Simulation summary

Within r2SCAN with HSE06 band edges, O_i in GeSi2O6 (C2/c) is found to have a transition level above valence band (+1/0) of 1.24 eV, a transition level below conduction band (+1/0) of 5.39 eV, a transition level above valence band (0/-1) of 3.75 eV, a transition level below conduction band (0/-1) of 2.88 eV, a transition level above valence band (-1/-2) of 4.30 eV and a transition level below conduction band (-1/-2) of 2.33 eV.

Within r2SCAN + SOC, BiAsSe3 (P21/m) is found to have a valence spin splitting of 0.00 meV, a valence spin splitting coefficient α of 0.00 eV Å, a conduction spin splitting of 0.00 meV and a conduction spin splitting coefficient α of 0.00 eV Å.

Within r2SCAN+rVV10, melt-quenched amorphous Si0.55Al0.45O0.944N0.554 (remark: a learned potential made the glass) is found to have a density of 2.917 g/cm³, a Young's modulus of 162.326 GPa, a mean coordination of the cations of 4.167, a mean bond length of 1.756 Å and a formation energy of -2.301 eV/atom.

Within GGA-PBEsol, the ZnGaAsS(11-20) surface (R3m) (9.8 Å film) is found to have a surface ionization energy of 5.39 eV.

Within r²SCAN, Zr2TiAuN (P4/mmm) is found to have a field gradient Vzz (Zr) of -11.2 ×10²¹ V/m², a field gradient's asymmetry (Zr) of 0.05, a quadrupole coupling size (Zr) of 47.6 MHz, a highest NQR line (Zr) of 14.3 MHz, a field gradient Vzz (Ti) of -8.74 ×10²¹ V/m² and a field gradient's asymmetry (Ti) of 0.01.

Within BEEF-vdW, Ag2Sb (Fm-3m) is found to have a volume of 24.7 Å³ per atom.

SrZnCl4 (I41/a) was studied in r2SCAN+rVV10, where its gap slope with pressure equals 95.4 meV/GPa, its computed gap slope with log volume equals -3.84 eV, its computed least direct gap slope with log volume equals -3.84 eV and its hydrostatic bulk modulus equals 40.3 GPa.

Within HSE06 + SOC, ordered Ba0.5Sr0.5As3 (Cm) is found to have a undoped Seebeck coefficient with scattering by density of states (300 K) of 60 μV/K, a undoped Seebeck coefficient with scattering by density of states (600 K) of 12 μV/K and a undoped Seebeck coefficient with scattering by density of states (900 K) of 6 μV/K.

RbBa2Cr2F11 (I4/mmm) was studied in r2SCAN+U shifted to the HSE06 gap, where its refractive index at long wavelengths equals 1.49, its electronic permittivity equals 2.22, its refractive index at 589 nm equals 1.50, its birefringence at long wavelengths equals 0.006, its birefringence at 589 nm equals 0.006 and its Abbe number equals 79.

KSbSeS (P1) was studied in r2SCAN+rVV10, where its shear modulus equals 9.1 GPa and its Young's modulus equals 23.1 GPa.

Sr3Pm2UP6 (C2/m) was studied in r2SCAN+rVV10 (remark: 4f levels left out), where its energy above hull equals 29 meV/atom, its density equals 5.18 g/cm³ and its formation energy with spin-orbit coupling equals -1.443 eV/atom.

Within r²SCAN, HfRuIrGa (F-43m) is found to have a reflectance (450 nm) of 41 %, a reflectance (550 nm) of 52 %, a reflectance (633 nm) of 53 % and a reflectance (650 nm) of 53 %.

Within r2SCAN with HSE06 band edges, Zr_Y in Y3ScO6 (R-3) (in the growth that favours it most) (remark: further charges may be stable) is found to have a formation energy with Fermi level at valence band top (charge +1) of -4.28 eV.

Within SCAN+rVV10, Fr4K2ICl5 (P-3m1) (at 6 GPa) (remark: doubtful) is found to have an electron effective mass of 0.40 electron masses.

Mg3Pd2Te (I4/mmm) was studied in r²SCAN, where its density equals 5.44 g/cm³, its energy above competing phases equals 151 meV/atom, its cohesive energy equals 3.28 eV/atom and its states at Fermi level equals 0.47 per eV per atom.

Mg5AgGa2 (Pbam) was studied in r²SCAN, where its interband ε2 (0.5 eV) equals 148, its interband ε2 (0.75 eV) equals 70, its interband ε2 (1 eV) equals 58, its interband ε2 (1.25 eV) equals 47, its interband ε2 (1.5 eV) equals 35 and its interband ε2 (2 eV) equals 22.